| crystal | symmetry | method | spin magnetic moment μ_S on the europium atom [μB] |
|---|---|---|---|
| BaEu2ZnO5 | Pnma, orthorhombic | PBE | 6.03 |